potassium lutetium tetrafluoride (space group Pmma, #51) by r²SCAN => high-frequency dielectric constant ε∞ 2.05, lowest zone-center optical phonon frequency -43 cm⁻¹, highest zone-centre vibrational frequency including the LO shift 559 cm⁻¹
lithium peroxide (space group P-62m, #189) by r²SCAN, of the electrons alone, at long wavelengths => refractive index n 1.655, birefringence magnitude 0.306